Calculated properties

Within r2SCAN meta-GGA, the 99Ru Mössbauer spectrum of Mg3Ru2PtSn3 [P-62m] is found to have a δ(Ru) relative to metallic Ru of -0.65 mm/s, an eQV_zz(Ru) of 0.52 mm/s, a main component V_zz of the EFG tensor at Ru of 6.70 ×10²¹ V/m² and a Ru-site field-gradient asymmetry parameter of 0.00.
Within r2SCAN meta-GGA, Ru-99 Moessbauer spectrometry of tetragonal Hf₄RuCu [P4/mmm] is found to have a δ(Ru) relative to metallic Ru of -0.05 mm/s, an eQV_zz(Ru) of 0.09 mm/s, a main component V_zz of the EFG tensor at Ru of 1.12 ×10²¹ V/m² and a Ru-site field-gradient asymmetry parameter of 0.00.
The 99Ru Mössbauer spectrum of Nb6RuZn [Pm-3] was studied in r2SCAN meta-GGA, where its δ(Ru) relative to metallic Ru equals 0.18 mm/s and its eQV_zz(Ru) equals 0.00 mm/s.
Within r2SCAN meta-GGA, Ru-99 Moessbauer spectrometry of hexagonal TaRu₃ [P6₃/mmc] is found to have a δ(Ru) relative to metallic Ru of 0.00 mm/s, an eQV_zz(Ru) of 0.18 mm/s, a main component V_zz of the EFG tensor at Ru of 2.32 ×10²¹ V/m² and a Ru-site field-gradient asymmetry parameter of 0.46.
Within r2SCAN meta-GGA, Ru-99 Moessbauer spectrometry of orthorhombic WRuPd [Cmcm] is found to have a δ(Ru) relative to metallic Ru of 0.00 mm/s, an eQV_zz(Ru) of -0.21 mm/s, a main component V_zz of the EFG tensor at Ru of -2.75 ×10²¹ V/m² and a Ru-site field-gradient asymmetry parameter of 0.89.
Ru-99 Moessbauer spectrometry of hexagonal Zr₂Mn₃Ru [P6₃/mmc] was studied in r2SCAN meta-GGA, where its δ(Ru) relative to metallic Ru equals 0.12 mm/s, its eQV_zz(Ru) equals -0.13 mm/s, its main component V_zz of the EFG tensor at Ru equals -1.62 ×10²¹ V/m² and its Ru-site field-gradient asymmetry parameter equals 0.09.
Ru-99 Moessbauer spectrometry of tetragonal Ru₂ZrGa [P4/mmm] was studied in r2SCAN meta-GGA, where its δ(Ru) relative to metallic Ru equals -0.39 mm/s, its eQV_zz(Ru) equals -0.53 mm/s, its main component V_zz of the EFG tensor at Ru equals -6.83 ×10²¹ V/m² and its Ru-site field-gradient asymmetry parameter equals 0.29.
Within r2SCAN meta-GGA, the 99Ru Mössbauer spectrum of La4RuAl [C2/c] is found to have a δ(Ru) relative to metallic Ru of 0.11 mm/s, an eQV_zz(Ru) of 0.76 mm/s, a main component V_zz of the EFG tensor at Ru of 9.85 ×10²¹ V/m² and a Ru-site field-gradient asymmetry parameter of 0.74.
Ru-99 Moessbauer spectrometry of hexagonal Y₂RuAl₃ [P6₃/mmc] was studied in r2SCAN meta-GGA, where its δ(Ru) relative to metallic Ru equals -0.27 mm/s, its eQV_zz(Ru) equals 0.09 mm/s, its main component V_zz of the EFG tensor at Ru equals 1.20 ×10²¹ V/m² and its Ru-site field-gradient asymmetry parameter equals 0.00.
Within r2SCAN meta-GGA, Ru-99 Moessbauer spectrometry of hexagonal Y₈RuAl₃ [P6₃mc] is found to have a δ(Ru) relative to metallic Ru of 0.14 mm/s, an eQV_zz(Ru) of 0.11 mm/s, a main component V_zz of the EFG tensor at Ru of 1.45 ×10²¹ V/m² and a Ru-site field-gradient asymmetry parameter of 0.00.
Within r2SCAN meta-GGA, the 99Ru Mössbauer spectrum of Zr4RuCu [Cmmm] is found to have a δ(Ru) relative to metallic Ru of 0.19 mm/s, an eQV_zz(Ru) of -0.25 mm/s, a main component V_zz of the EFG tensor at Ru of -3.20 ×10²¹ V/m² and a Ru-site field-gradient asymmetry parameter of 0.13.
Within r2SCAN meta-GGA, Ru-99 Moessbauer spectrometry of orthorhombic LiRuO₄ [Cmcm] is found to have a δ(Ru) relative to metallic Ru of 0.75 mm/s, an eQV_zz(Ru) of 0.09 mm/s, a main component V_zz of the EFG tensor at Ru of 1.15 ×10²¹ V/m² and a Ru-site field-gradient asymmetry parameter of 1.
Within r2SCAN meta-GGA, Ru-99 Moessbauer spectrometry of tetragonal Ru₂TaSi [I4/mmm] is found to have a δ(Ru) relative to metallic Ru of -0.33 mm/s, an eQV_zz(Ru) of 0.24 mm/s, a main component V_zz of the EFG tensor at Ru of 3.12 ×10²¹ V/m² and a Ru-site field-gradient asymmetry parameter of 0.00.
Within r2SCAN meta-GGA, Ru-99 Moessbauer spectrometry of tetragonal Sc₂RuSnC [P4/mmm] is found to have a δ(Ru) relative to metallic Ru of -0.29 mm/s, an eQV_zz(Ru) of -1.29 mm/s, a main component V_zz of the EFG tensor at Ru of -16.6 ×10²¹ V/m² and a Ru-site field-gradient asymmetry parameter of 0.00.
Ru-99 Moessbauer spectrometry of tetragonal Y₂Ni₃RuGe₄ [P-4m2] was studied in r2SCAN meta-GGA, where its δ(Ru) relative to metallic Ru equals -0.37 mm/s, its eQV_zz(Ru) equals -0.16 mm/s, its main component V_zz of the EFG tensor at Ru equals -2.06 ×10²¹ V/m² and its Ru-site field-gradient asymmetry parameter equals 0.00.
Ru-99 Moessbauer spectrometry of tetragonal HfZrRu₂ [P4/mmm] was studied in r2SCAN meta-GGA, where its δ(Ru) relative to metallic Ru equals -0.07 mm/s, its eQV_zz(Ru) equals 0.07 mm/s, its main component V_zz of the EFG tensor at Ru equals 0.87 ×10²¹ V/m² and its Ru-site field-gradient asymmetry parameter equals 0.84.
Within r2SCAN meta-GGA, Ru-99 Moessbauer spectrometry of orthorhombic Cr₂CoRu [Pmmm] is found to have a δ(Ru) relative to metallic Ru of 0.00 mm/s, an eQV_zz(Ru) of -0.22 mm/s, a main component V_zz of the EFG tensor at Ru of -2.82 ×10²¹ V/m² and a Ru-site field-gradient asymmetry parameter of 0.34.